Computed values

With r²SCAN+U, we obtain for Cu2Fe3Sb(PO4)6 in P1 a 3d-projected electron count per Cu site in the occupied bands of 9.2, an occupied Cu 3d band centre relative to the VBM of -3.72 eV, a 3d-projected electron count per Fe site in the occupied bands of 5.6, an occupied Fe 3d band centre relative to the VBM of -5.68 eV, a 5s-projected electron count per Sb site in the occupied bands of 0.7 and an occupied Sb 5s band centre relative to the VBM of -10.51 eV. With r²SCAN, we obtain for RhPdAl in I4mm a L* (CIELAB colour) of 83, an a* coordinate in CIELAB color space of -3, a yellowness (b*) of 11 and a chroma in the CIE L*a*b* colour space of 12. Calculations on In2Nb6VCl18 in R-3 with r²SCAN+U yield an avg. Bader vol. (In) of 29.8 Å³, an avg. Bader vol. (Nb) of 13.8 Å³, an avg. Bader vol. (V) of 12.2 Å³ and an avg. Bader vol. (Cl) of 25.7 Å³. With r²SCAN+rVV10, we obtain for Tl2HgIn2Cl6 in P-1 an EFG Vzz (Tl) of -4.58 ×10²¹ V/m², an EFG Vzz (In) of -18.8 ×10²¹ V/m², an electric field gradient asymmetry η at the indium nucleus of 0.08, a magnitude of CQ(In) of 350 MHz and a highest In NQR frequency of 58.4 MHz. With HSE, we obtain for YbBr2 in Fm-3m a calculated Eg (direct) of 3.24 eV and a calculated band gap in the presence of spin-orbit coupling of 2.59 eV. Calculations on a fluorine atom occupying a tellurium lattice site (F(Te)) in RuAsTe in P2_1/c with HSE yield an ε(+/0) − Ev of 1.11 eV and an Ec − ε(+/0) of 0.53 eV. Calculations on NiVSe2 in P2_1/m with r²SCAN yield a plasma frequency of 1.69 eV, a root-mean-square Fermi velocity of 1.77 ×10⁵ m/s, a ρλ of 35.4 ×10⁻¹⁶ Ω m², a smallest principal plasma frequency of 1.06 eV, a plasma frequency along the direction where it is highest of 2.17 eV and a resistivity–mean free path product along the best axis of 21.4 ×10⁻¹⁶ Ω m². With r²SCAN+rVV10, we obtain for I41/a BaAu2O4(100) on Pmn21 AgCu2PS4(110) an ideal work of separation of 1.18 J m⁻², a closest atomic contact across the interface of 1.94 Å and an interface dipole Δ of 0.480 eV. With MACE-MPA-0 (machine-learned potential), we obtain for a neutral iridium monovacancy (V(Ir)) (site 2 of 3) in La2TiIr4Ge3 in P-4m2 (30-atom cell, from the pure elements) a formation energy of 1.6 eV. Calculations on Cu2ZnSnS4 (001) (I-4) covered by LuPd (100) (Pm-3m) with r²SCAN+rVV10 (remark: this method failed a lab check: work of separation) yield an ideal work of separation of 3.32 J m⁻². With r²SCAN+rVV10, we obtain for Tl2TeI6 in P21/c a shear modulus of 5.7 GPa, an E of 15.2 GPa, a transverse contraction ratio of 0.35, a D_calc of 5.98 g/cc, a bulk modulus of elasticity of 16.3 GPa and a universal anisotropy factor AU of 1.5. With r²SCAN, we obtain for TiMnPtGa in F-43m an absorption cross section per unit volume of a small sphere in water from 400 to 700 nm of 13 μm²/μm³ and an absorption cross section per unit volume of a small sphere in water from 700 to 1350 nm of 4.5 μm²/μm³. Calculations on Co on Sc's site in YSc2N3 in P-3m1 with r²SCAN with HSE06 band edges yield an unpaired electron count at charge +1 of 1, an unpaired electron count at charge 0 of 0.00 and an unpaired electron count at charge -1 of 3. With HSE, we obtain for In on Sn's site next to Na on Sn's site in alpha-SnO in P4/nmm an association energy (positive = bound) for EF at the VBM of 0.12 eV, an association energy (positive = bound) for EF at midgap of -0.08 eV, an association energy (positive = bound) for EF at the CBM of -0.08 eV and an association energy (positive = bound) for neutral pair from neutral constituents of 0.12 eV. With r²SCAN, we obtain for Dy3Al2 in P4_2/mnm (remark: 4f moments left out) a logarithmic volume derivative of the magnetic moment of 0.32 and a bulk modulus of elasticity of 62.8 GPa. With r²SCAN+rVV10, we obtain for TaNb2Se4S2 in Cm an incompressibility of 48 GPa. With r²SCAN, we obtain for the (001) surface of YHfRu2 in P4/mmm (outermost layer Y, subsurface Ru) an E_vac − EF of 3.3 eV. With r²SCAN, we obtain for BaRh2GaGe in I4mm an absorption cross section per unit volume of a small sphere in water from 400 to 700 nm of 18 μm²/μm³ and an absorption cross section per unit volume of a small sphere in water from 700 to 1350 nm of 6.9 μm²/μm³. Calculations on Fe4Ge in P-1 with r²SCAN yield a partial DOS of Fe 3d states at EF per eV and Fe atom of 0.35, a partial DOS of Ge 4s states at EF per eV and Ge atom of 0.041 and a partial DOS of Ge 4p states at EF per eV and Ge atom of 0.27. Calculations on LaZr4Zn5 in P4/mmm with r²SCAN yield a free-carrier plasma energy without interband screening of 2.37 eV, an unscreened plasma energy (minimum over polarisation directions) of 1.51 eV, a lowest-energy plasmon of 13.94 eV, an absorptance averaged over the solar spectrum in the opaque limit of 43 %, a visible light transmittance of a 10 nm film of 18 % and a hyperbolic bandwidth of 0.00 eV. With dielectric-dependent PBE0, we obtain for amorphous P0.8Ta0.2O2.5 on GaN (remark: a learned potential made the glass) a calculated band gap of the dielectric of 7.364 eV. With r²SCAN+U, we obtain for Lu3BiMo2O12 in P2/c a D_calc of 8.40 g/cc and a formation energy with respect to competing phases of 37 meV/atom. Calculations on Mo12Ge3Si in Pmmm with r²SCAN yield an interband part of Im ε(ω) at a photon energy of 0.5 eV of 81, an interband part of Im ε(ω) at a photon energy of 0.75 eV of 38, an interband part of Im ε(ω) at a photon energy of 1 eV of 36, an interband part of Im ε(ω) at a photon energy of 1.25 eV of 26, an interband part of Im ε(ω) at a photon energy of 1.5 eV of 26 and an interband part of Im ε(ω) at a photon energy of 2 eV of 32. With r²SCAN+rVV10, we obtain for amorphous (In2O3)0.487(Ga2O3)0.252(HfO2)0.261 (remark: a learned potential made the glass) a material density of 6.943 g/cc, an E of 117.517 GPa, a ⟨CN_cation⟩ of 5.472, an average bond distance of 2.086 Å and a formation energy per atom of -2.176 eV per atom. Calculations on the CdZnTe2 (110)/VSb2 interface with r²SCAN with HSE06 band edges (remark: this method failed its lab check) yield a barrier height ΦBn of 0.71 eV and a barrier height ΦBp of 0.77 eV. Calculations on the vacancy–fluorine complex (V(Hf)–F(O)) in ferroelectric orthorhombic HfO2 with r²SCAN (remark: F_O–v_Hf can rearrange into a lower defect) yield an ε(-/3-) − Ev of 0.84 eV. Calculations on face-centered cubic Kr with r²SCAN yield a r2SCAN band gap without spin-orbit coupling of 8.07 eV. When Kr (Fm-3m) is measured, the band gap is 11.6 eV (solid, single crystal). With HSE, we obtain for (NH4)3P3O6N3H3·H2O in P21 a calculated energy band gap of 6.5 eV. Calculations on MoN (10−10) (δ-MoN type) covered by Ir (001) with r²SCAN+rVV10 yield an interface distance d_int of 1.66 Å. Calculations on V2CrRu3 in Cmmm with r²SCAN yield a reflectance at 450 nm of 62 %, a reflectance at 550 nm of 62 %, a reflectance at 633 nm of 61 % and a reflectance at 650 nm of 60 %. With r²SCAN+rVV10, we obtain for La4Ir2Br in R-3m an absorption cross section per unit volume of a small sphere in water from 400 to 700 nm of 17 μm²/μm³ and an absorption cross section per unit volume of a small sphere in water from 700 to 1350 nm of 7.6 μm²/μm³. With optB88-vdW, we obtain for LiZn2AlSe4 in I-4 a lowest zone-center optical phonon frequency (negative if imaginary) of 63.49 cm⁻¹.